Simulation summary

Calculations on sodium metasilicate (Cmc2<sub>1</sub>, orthorhombic) with r²SCAN yield a largest n3r of 1.44 pm/V and a largest n3r over the permittivity along the field of 0.23 pm/V.